Sc3RhGaAl2SnGe (#44) | r2SCAN+rVV10 (remark: doubtful: it includes the strain energy of another functional's geometry) | energy per atom referenced to the Pm atomic arrangement: 6.023 meV/atom